Calculated properties

Q: What does r²SCAN+rVV10, harmonic give for rhombohedral yttrium nitride (Y$_{4}$N$_{3}$) [R$\bar{3}$m, No. 166]?
A: The maximum phonon wavenumber at the r2SCAN level is 512 cm^-1, the r2SCAN vibrational entropy at 298 K is 160.3 J/(mol K) and the wavenumber of the largest-magnitude imaginary phonon at the r2SCAN level including dispersion interactions (negative by convention, 0 if none) is 0 cm^-1.

Task: estimate the r²SCAN+rVV10, harmonic result for monoclinic Sc$_{4}$SiTe$_{3}$ [P2/c, No. 13].
Answer: maximum phonon wavenumber at the r2SCAN level 348 cm^-1, r2SCAN vibrational entropy at 298 K 272.8 J/(mol K), max. imag. phonon freq. (r2SCAN, listed as negative, 0 if none) 0 cm^-1, r2SCAN rms vibrational amplitude of Te per Cartesian direction at 0 K 0.0375 Å, tellurium phonon band centre ω$_{av}$ (r2SCAN) 110 cm^-1 and ⟨F⟩_Te (r²SCAN) 107 N/m

Task: estimate the r²SCAN+rVV10, harmonic result for Sc3SbTe2 [Immm].
Answer: maximum phonon wavenumber at the r2SCAN level 227 cm^-1, r2SCAN vibrational entropy at 298 K 227.4 J/(mol K), max. imag. phonon freq. (r2SCAN, listed as negative, 0 if none) 0 cm^-1, r2SCAN rms vibrational amplitude of Te per Cartesian direction at 0 K 0.0379 Å, tellurium phonon band centre ω$_{av}$ (r2SCAN) 110 cm^-1 and ⟨F⟩_Te (r²SCAN) 107 N/m

Q: What does r²SCAN+rVV10, harmonic give for monoclinic Rb$_{2}$TeSe$_{4}$ [C2/m, No. 12]?
A: The maximum phonon wavenumber at the r2SCAN level is 257 cm^-1, the r2SCAN vibrational entropy at 298 K is 324.8 J/(mol K), the max. imag. phonon freq. (r2SCAN, listed as negative, 0 if none) is 0 cm^-1, the tellurium phonon band centre ω$_{av}$ (r2SCAN) is 96 cm^-1 and the ⟨F⟩_Te (r²SCAN) is 82 N/m.

Task: estimate the r²SCAN+rVV10, harmonic result for tetragonal silver gallium ditelluride (AgGaTe2) [I$\bar{4}$2d, No. 122].
Answer: maximum phonon wavenumber at the r2SCAN level 217 cm^-1, r2SCAN vibrational entropy at 298 K 178.0 J/(mol K), max. imag. phonon freq. (r2SCAN, listed as negative, 0 if none) 0 cm^-1, r2SCAN rms vibrational amplitude of Te per Cartesian direction at 0 K 0.0416 Å, tellurium phonon band centre ω$_{av}$ (r2SCAN) 113 cm^-1 and ⟨F⟩_Te (r²SCAN) 120 N/m
In the lab, it shows a standard entropy of 186.8 J/(mol K) (298 K, EMF).

Q: What does r²SCAN+rVV10, harmonic give for tetragonal Ag$_{2}$BeSiSe$_{4}$ [I$\bar{4}$, No. 82]?
A: The maximum phonon wavenumber at the r2SCAN level is 502 cm^-1, the r2SCAN vibrational entropy at 298 K is 284.8 J/(mol K), the max. imag. phonon freq. (r2SCAN, listed as negative, 0 if none) is 0 cm^-1, the r2SCAN rms vibrational amplitude of Ag per Cartesian direction at 0 K is 0.0543 Å, the silver phonon band centre ω$_{av}$ (r2SCAN) is 75 cm^-1 and the mean force constant of Ag from dispersion-corrected r2SCAN is 51 N/m.

Q: What does r²SCAN+rVV10, harmonic give for Y2N [R-3m]?
A: The maximum phonon wavenumber at the r2SCAN level is 402 cm^-1, the r2SCAN vibrational entropy at 298 K is 82.5 J/(mol K) and the wavenumber of the largest-magnitude imaginary phonon at the r2SCAN level including dispersion interactions (negative by convention, 0 if none) is 0 cm^-1.